Q: What does SevenNet-l3i5+D3(BJ) (machine-learned potential) give for tetragonal Zn<sub>4</sub>GeSiO<sub>8</sub> (I-4, No. 82)?
A: The cell volume V is 334.6 Å³ and the number of formula units Z is 2.